cubic quadruple perovskite Mn<sub>7</sub>SrO<sub>12</sub>, -2% biaxial strain in the (001) plane by DFT-r2SCAN (remark: doubtful: two programs disagree under PBEsol) → N(E) within ~0.4 eV of E<sub>F</sub> 0.148 states/eV per atom
CaPd<sub>5</sub>In<sub>2</sub> intermetallic [Immm] by DFT-r2SCAN → ε<sub>2</sub>^inter(3 eV) 8.9, ε<sub>2</sub>^inter(5 eV) 4.6